{"formula": "Y3AlSi5ON10", "sg": "P2", "case": "site: Y1", "xc": "r2SCAN+U, at the ground state's structure", "estimated EC − E_5d(Ce³⁺) [eV]": 0.61}